Calculated properties

Crystal	Space group	Functional	Remark	Result
hexagonal TiMo$_2$GaC$_2$	P6$_3$/mmc	DFT-LDA	-	cell volume V 138.8 Å³; number of formula units Z 2
Sc8CN3S4	R-3m	r2SCAN meta-GGA	-	cell volume V (hexagonal axes, Z = 3) 697.0 Å³
monoclinic magnesium metasilicate	C2/m	rigid-ion Morse (force field)	-	unit-cell volume 203.1 Å³; number of atoms in the cell 20
orthorhombic MnFe$_3$PdNi$_5$	Pmm2	r2SCAN meta-GGA	doubtful: it relaxed to a cell whose proportions differ from the given one's by over 8%	cell volume 118.4 Å³; number of formula units Z 1